Calculated properties

1. RbBO2 (No. 167): DFT-r2SCAN frequency of the highest polar LO mode 1495 cm-1
2. Sr4O(SeO3)Se2 (No. 6): DFT-r2SCAN frequency of the highest polar LO mode 732 cm-1
3. V4SiTe4S4 (No. 216): r2SCAN and PBEsol+U frequency of the highest polar LO mode 412 cm-1
4. CaTiN2 (P4/nmm): DFT-r2SCAN frequency of the highest polar LO mode 877 cm-1